Computed values

formula  space group  method  result
palladium diselenide (PdSe2)  Pa-3  optB86b-vdW  volume of the unit cell 241.1 Å³; number of atoms in the cell 12; volume per atom 20.09 Å³
Ni3BeAlSi  P3m1  r2SCAN  cell volume V (6 atoms) 62.82 Å³; volume per atom 10.47 Å³
Mg2Pb3S3Se2  R-3m  HSE06  cell volume (hexagonal axes, 30 atoms) 720.8 Å³
lithium hexafluorostannate (Li2SnF6)  P-31m  r2SCAN  unit cell volume (9 atoms) 95.67 Å³; volume per atom 10.63 Å³
Ni7Ga2O10  P1  r²SCAN+U  unit cell volume (Z = 4) 722.8 Å³
CoCuZn4Hg4  Cmm2  SevenNet-0 (machine-learned potential)  volume of the conventional unit cell 835.6 Å³; number of atoms in the cell 40; volume per atom 20.89 Å³
NaTlRhMo2O3(PO4)3  P-1  r²SCAN+U  unit cell volume (46 atoms) 604.4 Å³
Th3As2N2  C2/m  r2SCAN  conventional cell volume 316.4 Å³; number of formula units Z 2; volume per atom 22.60 Å³
Zn6Sn  R-3m  PET-OMat-S (machine-learned potential)  unit-cell volume (hexagonal axes) 375.1 Å³; number of atoms in the cell 21; volume per atom 17.86 Å³
PbSiTe3  P-31m  LDA  cell volume (10 atoms) 303.1 Å³; volume per atom 30.31 Å³
Mn2Ni3Ge  R-3m  r2SCAN  conventional cell volume (hexagonal axes, Z = 3) 225.5 Å³; volume per atom 12.53 Å³
Zr2AuIn2  I41/amd  r2SCAN  unit cell volume (Z = 4) 454.8 Å³
NbFe2  Fd-3m  r2SCAN  unit cell volume 327.8 Å³; number of atoms in the cell 24; volume per atom 13.66 Å³
1T-titanium diselenide  -  HSE06+D3(BJ)  volume of the conventional unit cell 60.56 Å³; number of formula units Z 1
Na2CrMoO4  P2/m  r²SCAN+U  cell volume V (8 atoms) 87.68 Å³
RaMgPH  P3m1  r2SCAN  conventional cell volume (Z = 1) 91.40 Å³
GaAl2BN4  I-42m  rMS-RPBEl  volume of the unit cell (16 atoms) 152.2 Å³; volume per atom 9.515 Å³
Mg3ZnO4  R-3m  rigid-ion Morse (force field)  unit-cell volume (hexagonal axes) 225.7 Å³; number of formula units Z 3
AgScO2  P63/mmc  PBEsol  cell volume (Z = 2) 108.6 Å³
W3Pt  Pm-3n  PBEsol  unit cell volume 124.2 Å³; number of atoms in the cell 8
TaVC2  P-6  r2SCAN  volume of the unit cell 129.0 Å³; number of formula units Z 3
K2Si2O5  Cc  HSE06  unit cell volume 1688 Å³; number of atoms in the cell 108
La2PdSiO6  C2/c  r2SCAN  unit cell volume (40 atoms) 569.2 Å³; volume per atom 14.23 Å³
Hf2SnSiO8  I-4m2  PBE+U  unit-cell volume 295.8 Å³; number of formula units Z 2